Calculated properties

Crystal  Space group  Method  Result
tetragonal MgRhH  P4/mmm  r2SCAN+rVV10  unit cell volume 130.4 Å³; number of atoms in the cell 12; volume per atom 10.87 Å³
trigonal Sn$_{2}$GeSeTe$_{2}$  P3m1  HSE06 hybrid DFT  volume of the conventional unit cell (Z = 2) 350.1 Å³
TiSTe  P3m1  PBE+D3(BJ)  cell volume V 65.36 Å³; number of formula units Z 1
Zn2Cd4SeTe5  P3m1  Stillinger-Weber (force field)  cell volume V (12 atoms) 371.5 Å³
hexagonal ZrN (zirconium nitride)  P6$_{3}$/mmc  DFT-LDA  cell volume V 45.81 Å³; number of formula units Z 2
Na8InGa17(N3)8N18  Pm  r2SCAN meta-GGA  unit cell volume 833.0 Å³; number of formula units Z 1
hexagonal Ti$_{6}$RuTe$_{2}$  P-62m  DFT (PBEsol)  conventional cell volume (9 atoms) 155.9 Å³
rhombohedral ScInS$_{2}$  R-3m  HSE06 hybrid DFT  conventional cell volume (hexagonal axes, Z = 3) 273.2 Å³
rock-salt LiCl  Fm-3m  revPBE+D3(BJ)  conventional cell volume 125.2 Å³; number of atoms in the cell 8
orthorhombic TaWCN  Pmm2  r2SCAN+SOC  cell volume V (Z = 1) 42.40 Å³; volume per atom 10.60 Å³
tetragonal Cu$_{2}$GaBO$_{4}$  I-4  SevenNet-0 (machine-learned potential)  volume of the conventional unit cell (Z = 2) 161.7 Å³
B2 TiRu  Pm-3m  r2SCAN+rVV10  unit cell volume 28.73 Å³; number of formula units Z 1
InSbSTe2  Cm  vdW-DF-C09  volume of the unit cell 567.1 Å³; number of formula units Z 4
tetragonal KYThTiO$_{6}$  P4/nmm  r2SCAN+rVV10  volume of the unit cell 277.6 Å³; number of formula units Z 2
tetragonal WS$_{3}$ (tungsten trisulfide)  P4/ncc  DFT (PBEsol)  cell volume V 383.5 Å³; number of formula units Z 4
monoclinic BaFe$_{2}$Ti$_{2}$O$_{8}$  C2/m  r2SCAN+U  unit-cell volume 305.8 Å³; number of atoms in the cell 26